Calculated properties

MoNb5Sb2 [P-4m2] was studied in r²SCAN, where its E above hull equals 0.0 meV per atom, its atomization energy per atom equals 5.68 eV/atom, its DOS(E_F) equals 0.38 per eV per atom, its γ_band equals 7.12 mJ/(mol K²), its crystal density equals 9.26 g/cm3 and its E_form (SOC) equals -0.320 eV/atom.